Calculated properties

zirconium triselenide (P21/m, #11) / HSE06 hybrid DFT / calculated bandgap energy 0.69 eV [experimental value: optical gap = 1.2 eV (ZrSe3 type, optical absorption)]
L10 AuCu (P4/mmm, #123), +1% [100] uniaxial strain / EAM (force field) / wavenumber of the lowest-lying optical phonon at the Brillouin zone centre (negative if imaginary) 148.4 1/cm
BaMgPdGa2 (Imm2, #44) / r2SCAN meta-GGA / width of the hyperbolic frequency range 0.00 eV / average interband ε₂ between 800 and 2500 nm 35
Ba4Hf3S10 (I4/mmm, #139) / HSE06 hybrid DFT / calculated bandgap energy 1.44 eV